Calculated properties

compound & space group & case & functional & result \\
\hline
PdCoAuIn & Pmmm, no. 47 & - & PET-OMat-S (machine-learned potential) & formation energy -0.1 eV atom⁻¹ \\
Zr6NiP2 & P-62m, no. 189 & - & DFT (r2SCAN) & DOS at E_F 0.73 per eV per atom \\
MnCo2Al & Fm-3m, no. 225 & +1.6% biaxial strain in the (001) plane, other dimensions held & MACE-MPA-0 (machine-learned potential) & lowest zone-center optical phonon frequency (negative if imaginary) 208.0 cm⁻¹ \\
SrZnO2 & Pnma, no. 62 & O 1s core electrons & hybrid DFT (HSE06) & core-level-to-VBM binding energy difference 526.67 eV \\
Sb3O6TeCl & Cm, no. 8 & - & r²SCAN+rVV10 & hole mass along an axis tilted 19° from [101] 0.87 m0; hole effective mass along b 0.95 m0; hole mass along an axis tilted 13° from [10−1] 6.2 m0 \\
NiAs-type NiTe & P6_3/mmc, no. 194 & - & hybrid DFT (HSE06) & theoretical band-gap energy 0.0 eV \\
Co5Rh & C2/m, no. 12 & - & DFT (r2SCAN) & DOS at E_F 0.86 per eV per atom \\
MgTi3S6 & P-3m1, no. 164 & - & r²SCAN+rVV10 & ε′(633 nm) 9.8; optical dielectric constant (imaginary part, 633 nm) 5.2 \\